compound, symmetry, theory, result
SiGe, I-4m2, PBEsol, cell volume 66.48 Å³; number of atoms in the cell 4
CuZr, Pm-3m, PBEsol, cell volume (Z = 1) 33.45 Å³
lithium carbonate (Li2CO3), Cmc2_1, PBE0, cell volume 228.0 Å³; number of atoms in the cell 24
CeOs4P12, Im-3, r2SCAN, cell volume (34 atoms) 529.4 Å³
BaSn3Pd, I4mm, r2SCAN+D3(BJ)-ATM, cell volume 269.1 Å³; number of formula units Z 2
Pt2Al, Pmma, r2SCAN, cell volume 350.6 Å³; number of atoms in the cell 24
Rb2SnTeS5, Cmc2_1, r2SCAN+rVV10, cell volume 1049 Å³; number of atoms in the cell 36
BaBiAsO6, P312, r2SCAN, cell volume (9 atoms) 139.5 Å³; volume per atom 15.50 Å³
Na2CaCd2Te4, C2/m, MACE-MPA-0 (machine-learned potential), cell volume 603.5 Å³; number of formula units Z 2; volume per atom 33.53 Å³
In3AsS3, R3m, r2SCAN, "cell volume (hexagonal axes, 21 atoms) 559.9 Å³; volume per atom 26.66 Å³"
NaBa2O6I, Fm-3m, MACE-MPA-0 (machine-learned potential), cell volume (40 atoms) 607.4 Å³
ScGaN2, R-3m, PBEsol, cell volume (hexagonal axes) 247.6 Å³; number of formula units Z 6
ZnPbSn2O6, R3, PBEsol, "cell volume (hexagonal axes, Z = 3) 378.7 Å³"
silver indium telluride (AgInTe2), I-42d, r2SCAN, cell volume (16 atoms) 545.4 Å³
Ir3O5, Pm, r2SCAN, cell volume (80 atoms) 876.0 Å³; volume per atom 10.95 Å³
Fe4Pt3Pd, Pmmm, PBEsol, cell volume (8 atoms) 106.9 Å³